r²SCAN gives cubic RuW3 (space group Pm-3m) a cell volume V of 61.75 Å³ and a number of atoms in the cell of 4.